First-principles data

intermetallic IrNi3Ag6Al2 in P3m1; PET-OMat-S (machine-learned potential); unit-cell volume 182.8 Å³; number of atoms in the cell 12
BaO (baria) in P63/m; DFT-LDA; cell volume (12 atoms) 360.0 Å³
molybdenum manganese phosphide MoMnP2 in P-3m1; PET-OMat-S (machine-learned potential); unit cell volume 54.24 Å³; number of atoms in the cell 4
niobium indium nitride Nb3InN in Cmcm; HSE; cell volume (Z = 4) 316.4 Å³
intermetallic LaIrPd in Imma; r²SCAN; volume of the conventional unit cell 232.0 Å³; number of formula units Z 4
intermetallic Zr3Mn8Al in P3m1; SevenNet-0 (machine-learned potential); cell volume V (Z = 1) 166.8 Å³
vanadium tungsten boride V2WB6 in R-3m; GGA-PBEsol; unit cell volume (hexagonal axes) 216.9 Å³; number of formula units Z 3
intermetallic PdPt2Be6 in C222; r²SCAN; unit cell volume (Z = 2) 187.4 Å³
palladium titanium oxide PdTiO2 in Pm; r2SCAN+U; cell volume (32 atoms) 393.6 Å³; volume per atom 12.30 Å³
intermetallic CrCuAl in I4mm; mBEEF (remark: not the ground state; doubtful); unit cell volume (6 atoms) 73.20 Å³; volume per atom 12.20 Å³
SnCsI2Br perovskite in P4/mmm; GGA-PBEsol; unit-cell volume 218.4 Å³; number of atoms in the cell 5
Zr6CoP2 in P-62m; r²SCAN; unit cell volume (9 atoms) 166.9 Å³; volume per atom 18.54 Å³
intermetallic La2Pd2Pb in P4/mbm; r2SCAN+rVV10; conventional cell volume (10 atoms) 248.7 Å³; volume per atom 24.87 Å³
palladium platinum silicide PdPtSi in P4/nmm; GGA-PBEsol; unit cell volume (Z = 2) 91.23 Å³
silver sodium indium selenide AgNaIn2Se4 in I-42m; r²SCAN; unit-cell volume (Z = 2) 465.3 Å³
Ag4AsBr in R-3m; PET-MAD-S 1.6 (machine-learned potential); conventional cell volume (hexagonal axes) 403.4 Å³; number of atoms in the cell 18
OsCsNO3 in Pnma; HSE; unit cell volume (24 atoms) 524.1 Å³; volume per atom 21.84 Å³
LaVO4 in Cmcm; r²SCAN; volume of the unit cell (Z = 4) 360.7 Å³
intermetallic ZrPt3 in I4/mmm; SevenNet-0 (machine-learned potential); volume of the unit cell 134.1 Å³; number of atoms in the cell 8
Cs2PtVS4 in Fddd; r2SCAN+rVV10; unit cell volume 1819 Å³; number of atoms in the cell 64
intermetallic W2PtAl5 in P4/mmm; GGA-PBEsol; unit cell volume 119.7 Å³; number of atoms in the cell 8
Li3InH6 in P21/c; r²SCAN; unit cell volume 190.8 Å³; number of atoms in the cell 20; volume per atom 9.540 Å³
intermetallic Hf4PdGa in I422; vdW-DF3-opt2; unit cell volume 230.2 Å³; number of atoms in the cell 12
potassium platinum sulfide K2PtS2 in Cmc21; PET-OMat-S (machine-learned potential); cell volume V (20 atoms) 513.0 Å³; volume per atom 25.65 Å³